When LaPdZn11 in C2/m is calculated with r2SCAN meta-GGA, the net magnetic moment μ is 0.0 μB per atom.